Computed values

SrPtAl2Si (I4mm) by r2SCAN -> cell volume V (Z = 2) 196.3 Å³, volume per atom 19.63 Å³